Simulation summary

[r2SCAN+rVV10 with HSE06 band edges] film of tetragonal HgCdTe₂(100) [zincblende (110)] on tetragonal AlGaAs₂(112) [zincblende (110)]: VBO (HgCdTe₂ relative to AlGaAs₂) = 0.22 eV, CBO (HgCdTe₂ relative to AlGaAs₂) = -1.10 eV
[r2SCAN+rVV10 with HSE06 band edges] film of hexagonal GaN(11-20) on HfO₂(011) (Pbca): VBO (GaN relative to HfO₂) = 1.68 eV, CBO (GaN relative to HfO₂) = -1.13 eV; vs measured: the interface of GaN with HfO2: valence band offset = 0.3 eV (in size), conduction band offset = 0.9 eV (HfO2's edge is the higher, PEALD HfO2, XPS)
[r2SCAN+rVV10 with HSE06 band edges] film of cubic Na₂Se(111) on cubic InP(110): VBO (Na₂Se relative to InP) = -0.720 eV, CBO (Na₂Se relative to InP) = 0.845 eV
[r2SCAN+rVV10 with HSE06 band edges] P213 FeSi(100) on Fm-3m GeTe(100): VBO (FeSi relative to GeTe) = -0.88 eV, CBO (FeSi relative to GeTe) = 0.29 eV
[r2SCAN+rVV10 with HSE06 band edges] film of rhombohedral RbTbSe₂(0001) on trigonal ZrS₂(0001) (remark: 4f levels left out): VBO (RbTbSe₂ relative to ZrS₂) = 1.42 eV, CBO (RbTbSe₂ relative to ZrS₂) = 2.29 eV
[r2SCAN+rVV10 with HSE06 band edges] film of tetragonal CdZnTe₂(112) [zincblende (110)] on trigonal PtS₂(0001): VBO (CdZnTe₂ relative to PtS₂) = 0.396 eV, CBO (CdZnTe₂ relative to PtS₂) = 0.725 eV
[r2SCAN+rVV10 with HSE06 band edges] Cmcm CsCuO(100) on Pbca HfO2(010), fit 2: VBO (CsCuO relative to HfO₂) = 2.98 eV, CBO (CsCuO relative to HfO₂) = -0.844 eV
[r2SCAN+rVV10 with HSE06 band edges] film of tetragonal Si₃Ge(110) [diamond structure (100)] on tetragonal Sr₃Ti₂O₇(001): VBO (Si₃Ge relative to Sr₃Ti₂O₇) = 3.32 eV, CBO (Si₃Ge relative to Sr₃Ti₂O₇) = 0.69 eV
[r2SCAN+rVV10 with HSE06 band edges] film of monoclinic MgWO₄(110) on rhombohedral BaTiF₆(01-12): VBO (MgWO₄ relative to BaTiF₆) = 2.90 eV, CBO (MgWO₄ relative to BaTiF₆) = 1.08 eV
[r2SCAN+rVV10 with HSE06 band edges] film of cubic GaP(111)B on hexagonal Si₃N₄(0001): VBO (GaP relative to Si₃N₄) = 1.07 eV, CBO (GaP relative to Si₃N₄) = -2.51 eV
[r2SCAN+rVV10 with HSE06 band edges] film of tetragonal AlInAs₂(112) [zincblende (110)] on hexagonal WS₂(0001): VBO (AlInAs₂ relative to WS₂) = 0.10 eV, CBO (AlInAs₂ relative to WS₂) = 0.00 eV
[r2SCAN+rVV10 with HSE06 band edges] film of rhombohedral BiAlO₃(11-20) on cubic Cu₃TaS₄(110): VBO (BiAlO₃ relative to Cu₃TaS₄) = -1.73 eV